{"formula": "RbVO3", "sg": "Pbcm", "xc": "r2SCAN+rVV10", "unit cell volume [Å³]": 333.0, "number of formula units Z": 4, "volume per atom [Å³]": 16.65}
{"formula": "Y₃Sc₇", "sg": "C2/m", "xc": "r2SCAN+rVV10", "unit cell volume (Z = 2) [Å³]": 541.0}
{"formula": "α-WB", "sg": "I41/amd", "xc": "GGA-PBEsol", "unit cell volume (16 atoms) [Å³]": 164.5}
{"formula": "CuTlTe₂", "sg": "P-4m2", "xc": "BEEF-vdW", "unit cell volume [Å³]": 135.0, "number of atoms in the cell": 4}
{"formula": "NbSn₂", "sg": "Fddd", "xc": "PET-MAD-S 1.6 (machine-learned potential)", "unit cell volume [Å³]": 1077, "number of atoms in the cell": 48}
{"formula": "wurtzite InAs", "sg": "P6₃mc", "xc": "r2SCAN meta-GGA", "unit cell volume [Å³]": 114.0, "number of formula units Z": 2}
{"formula": "Bi₄Sb₂S₉", "sg": "C2/c", "xc": "r2SCAN+rVV10", "unit cell volume (60 atoms) [Å³]": 1667}
{"formula": "Sr2IrPtN2", "sg": "Pmmm", "xc": "SCAN+rVV10", "unit cell volume [Å³]": 110.0, "number of formula units Z": 1}
{"formula": "Bi3Te2Se", "sg": "P-3m1", "xc": "r2SCAN+rVV10", "unit cell volume (Z = 2) [Å³]": 401.4}
{"formula": "α-quartz GeO₂", "xc": "rigid-ion Morse (force field)", "unit cell volume [Å³]": 149.6, "number of atoms in the cell": 9}
{"formula": "ZrRu2Si2", "sg": "I4/mmm", "xc": "r2SCAN meta-GGA", "unit cell volume (10 atoms) [Å³]": 155.2}
{"formula": "BaYAu2O5", "sg": "P4/mmm", "xc": "GGA-PBE", "unit cell volume (9 atoms) [Å³]": 143.4, "volume per atom [Å³]": 15.93}